Computed values

With r²SCAN, we obtain for Sr3(BO3)2 (C2/m) a theoretical band gap of 4.04 eV. Calculations on KSbSe2 (P-1) with HSE06 yield a theoretical band gap of 2.07 eV. Calculations on GaSc2AlN4 (Pmmm) with HSE06 yield a theoretical band gap of 1.78 eV. With mBJ, we obtain for Li$_{2}$GeSe$_{3}$ (Imm2, No. 44) a theoretical band gap of 1.33 eV. With HISS+SOC, we obtain for Au$_{4}$Zn$_{2}$Al (I4/mmm, No. 139) a theoretical band gap of 0.00 eV. Calculations on NaCeSn (P6$_{3}$/mmc, No. 194) with HSE06 yield a theoretical band gap of 0.00 eV. With r²SCAN, we obtain for Ba$_{5}$C$_{2}$F$_{2}$ (Cm, No. 8) a theoretical band gap of 0.00 eV. With HSE06, we obtain for YNaSSe (Cmmm, No. 65) a theoretical band gap of 2.58 eV. With PBEsol+DMFT, we obtain for Fe$_{2}$Pd$_{4}$CuPt (Cmmm, No. 65) (at a pressure of 12 GPa) a theoretical band gap of 0.00 eV. Calculations on C$_{6}$H$_{17}$Ag$_{2}$N$_{3}$O$_{5}$S$_{2}$ (P2$_{1}$, No. 4) with HSE06 yield a theoretical band gap of 3.37 eV. Calculations on Ta$_{2}$Mo$_{5}$ (R$\bar{3}$m, No. 166) with HSE12s yield a theoretical band gap of 0.00 eV. With r²SCAN, we obtain for CuAu2F8 (P21/c) a theoretical band gap of 1.01 eV. Calculations on PbUCl$_{6}$ (P$\bar{3}$1c, No. 163) with HSE06 yield a theoretical band gap of 3.05 eV. With HSE06, we obtain for VP$_{2}$O$_{7}$ (P2$_{1}$/c, No. 14) a theoretical band gap of 2.97 eV. With r²SCAN, we obtain for MoCoGa (F-43m) a theoretical band gap of 0.07 eV. Calculations on MnFe2Al3 (Cmmm) with PBEsol+SOC yield a theoretical band gap of 0.00 eV. Calculations on RaPbSO$_{6}$ (P312, No. 149) with r²SCAN yield a theoretical band gap of 1.81 eV. Calculations on K$_{2}$CdCrCl$_{6}$ (P2$_{1}$/c, No. 14) with r2SCAN+U+rVV10 yield a theoretical band gap of 1.12 eV. With AM05, we obtain for Ru$_{2}$Si (P6$_{3}$/mmc, No. 194) a theoretical band gap of 0.00 eV. With HSE06, we obtain for Ce$_{2}$Te$_{4}$O$_{11}$ (C2/c, No. 15) a theoretical band gap of 3.03 eV. Calculations on MgNiPt$_{2}$ (I4/mmm, No. 139) with r²SCAN yield a theoretical band gap of 0.00 eV. Calculations on Y$_{4}$As$_{2}$Se$_{3}$ (P$\bar{3}$m1, No. 164) with HSE06 yield a theoretical band gap of 1.12 eV. With r²SCAN, we obtain for AgAl$_{7}$ (C2/m, No. 12) a theoretical band gap of 0.00 eV. Calculations on TaVNi$_{6}$ (Cmmm, No. 65) (+3% [100] uniaxial strain) with PBEsol yield a theoretical band gap of 0.00 eV.